Cu2O (space group Pn-3m, cubic) by DFT-r2SCAN → mean linear thermal expansivity at 1000 K 1.3 ×10⁻⁶ K⁻¹, mean linear thermal expansivity at 1300 K 1.4 ×10⁻⁶ K⁻¹
Mg2Rh (space group I4/mmm, tetragonal) by DFT-r2SCAN → mean linear thermal expansivity at 100 K 5.4 ×10⁻⁶ K⁻¹, mean linear thermal expansivity at 200 K 9.9 ×10⁻⁶ K⁻¹, mean linear thermal expansivity at 300 K 11.3 ×10⁻⁶ K⁻¹, mean linear thermal expansivity at 400 K 11.9 ×10⁻⁶ K⁻¹, mean linear thermal expansivity at 500 K 12.2 ×10⁻⁶ K⁻¹, mean linear thermal expansivity at 700 K 12.5 ×10⁻⁶ K⁻¹
AlB2-type MnB2 by DFT-r2SCAN → mean linear thermal expansivity at 1000 K 11.1 ×10⁻⁶ K⁻¹
Ta6Zn7 (space group R-3m, rhombohedral) by DFT-r2SCAN → mean linear thermal expansivity at 1000 K 9.3 ×10⁻⁶ K⁻¹, mean linear thermal expansivity at 1300 K 9.4 ×10⁻⁶ K⁻¹
Be2Si2As3P (space group C2, monoclinic) by DFT-r2SCAN → mean linear thermal expansivity at 1000 K 7.1 ×10⁻⁶ K⁻¹, mean linear thermal expansivity at 1300 K 7.2 ×10⁻⁶ K⁻¹
InAl3P4 (space group P-43m, cubic) by DFT-r2SCAN → mean linear thermal expansivity at 1000 K 5.2 ×10⁻⁶ K⁻¹, mean linear thermal expansivity at 1300 K 5.3 ×10⁻⁶ K⁻¹
hexagonal Mn3Sn (space group P63/mmc) by DFT-r2SCAN → mean linear thermal expansivity at 1000 K 17.2 ×10⁻⁶ K⁻¹